First-principles data

| compound | space group | method | result |
|---|---|---|---|
| Zr₂RuSi₂ | P4/mbm, tetragonal | r²SCAN | elastic modulus c11 261 GPa; elastic modulus c12 179 GPa; elastic modulus c13 116 GPa; elastic modulus c33 267 GPa; elastic modulus c44 122 GPa; elastic modulus c66 125 GPa |
| LaZn3P3 | P63/m | r²SCAN | bulk/shear modulus ratio 1.96; compressional wave velocity 4.81 km s⁻¹; shear wave velocity 2.65 km s⁻¹; mean acoustic wave velocity 2.96 km s⁻¹; θ_Debye 312 K; amorphous limit of the lattice thermal conductivity 0.71 W m-1 K-1 |
| Pt5Cu4Ga | P4/mmm | r²SCAN | ωp 6.32 eV; r.m.s. Fermi speed 6.76 ×10⁵ m/s; product of electrical resistivity ρ and carrier mean free path λ 9.16 ×10⁻¹⁶ Ω m²; min. plasma freq. 5.72 eV; largest principal plasma frequency 6.60 eV; product of bulk resistivity and mean free path (ρ0λ) along the optimal axis 7.96 ×10⁻¹⁶ Ω m² |
| LaFeSi₂ | R-3m, rhombohedral | r²SCAN | ε2^inter(0.5 eV) 47; ε2^inter(0.75 eV) 36; ε2^inter(1 eV) 34; ε2^inter(1.25 eV) 23; ε2^inter(1.5 eV) 20; ε2^inter(2 eV) 13 |